Computed values

Crystal; Space group; Theory; Result
W4Nb; C2/m; r2SCAN; "mean Bader basin volume (Nb) 13.8 Å³; mean Bader basin volume (W) 16.8 Å³"
WV3Se8; Cm; r²SCAN+U+rVV10 and PBEsol+U; static dielectric constant 24